We ran HSE06 on MnRhCoAl (F-43m) (remark: other calculations of this phase find no net moment) and found that its magnetic moment is 5.26 μB per formula unit.
We ran r2SCAN on columbite-type MgV2O6 (Pbcn, no. 60) and found that its magnetic moment per formula unit is 0.00 μB.
We ran r2SCAN on Mn3FeAl2Ta2N8 (Pc, no. 7) and found that its net moment m per formula unit is 1.00 μB.
When YScTe3 (Fdd2, no. 43) is calculated with r2SCAN+rVV10, the magnetic moment is 0.00 μB/formula unit.
When Ti3O4F4 (P-4m2) is calculated with r2SCAN, the net moment per formula unit is 0.00 μB.
When Cs2TlP7 (Cc) is calculated with r2SCAN+rVV10, the total magnetic moment is 0.00 μB per formula unit.
When YCuTe2 (C2/m) is calculated with r2SCAN+rVV10, the net moment is 0.00 μB/formula unit.
When BaCu3O4 (Cmmm, no. 65) is calculated with HSE06 (remark: doubtful; other calculations of this phase find no net moment), the magnetic moment is 1.00 μB per formula unit.
We ran r2SCAN on Rb3LiO2 (C2/m, no. 12) and found that its net moment is 0.00 μB/formula unit.
We ran r2SCAN on K2Li3InS4 (Ibam) and found that its total spin moment is 0.00 μB per formula unit.
We ran r2SCAN+U on Ba2MnMoO6 (R-3m, no. 166) and found that its magnetic moment per formula unit is 0.00 μB.
We ran r2SCAN on Sc3Te2Se2 (C2/m) and found that its net moment is 0.00 μB/formula unit.
When rock-salt NbC (Fm-3m, no. 225) is calculated with rVV10, the total spin moment is 0.00 μB per formula unit.
When AlSnTaO6 (P42nm, no. 102) is calculated with r2SCAN+rVV10, the total magnetic moment is 0.00 μB/formula unit.
When Zn6TcO8 (Fm-3m, no. 225) is calculated with r2SCAN, the magnetic moment is 0.00 μB per formula unit.
When Dy3GaO6 (Cmc21, no. 36) is calculated with r2SCAN+rVV10 (remark: 4f moments left out), the total spin moment is 0.00 μB/formula unit.
When DyAlO3 (R-3c, no. 167) is calculated with HSE06 (remark: other calculations of this phase find no net moment), the magnetic moment is 5.0 μB/formula unit.
We ran r2SCAN+rVV10 on KAgSe (P4/nmm, no. 129) and found that its total spin moment is 0.00 μB/formula unit.
When BaPbTi2O6 (P4mm, no. 99) is calculated with r2SCAN, the total magnetic moment is 0.00 μB per formula unit.
When FePt2Ga (I4/mmm, no. 139) is calculated with PBEsol, the total spin moment per formula unit is 3.3 μB.
When Y3Mn2N6 (I4/mmm, no. 139) is calculated with r2SCAN, the magnetic moment per formula unit is 0.00 μB.
We ran r2SCAN+rVV10 on weberite (Na2MgAlF7) and found that its net moment is 0.00 μB/formula unit.
We ran r2SCAN on Ni6BP2 (I4/mmm, no. 139) and found that its magnetic moment is 0.00 μB/formula unit.
We ran r2SCAN on Li2CuRhF8 (Cmmm) and found that its total magnetic moment is 2.00 μB per formula unit.
When K2BiRuO6 (Fm-3m, no. 225) is calculated with TM (remark: another spin order may be lower), the total magnetic moment is 1.18 μB per formula unit.
When GeV2O4 (Fd-3m, no. 227) is calculated with r2SCAN+U, the total magnetic moment is 0.00 μB/formula unit.
We ran r2SCAN on α-Mg2P2O7 (P21/c) and found that its magnetic moment per formula unit is 0.00 μB.
When Sr3Cu2O6 (I4/mmm, no. 139) is calculated with r2SCAN, the total magnetic moment is 0.00 μB per formula unit.
When PbSCl (C2/m) is calculated with r2SCAN+rVV10, the net moment per formula unit is 0.00 μB.
When ScNi4Au (F-43m, no. 216) is calculated with r2SCAN (remark: the magnetic order is undecided), the net moment m per formula unit is 1.25 μB.
When Pr2Sm2O4Se3 (Amm2, no. 38) is calculated with HSE06 (remark: 4f moments left out), the magnetic moment is 0.00 μB per formula unit.
We ran PBE+U on ZnNi4O7 (C2/c, no. 15) and found that its magnetic moment per formula unit is 0.00 μB.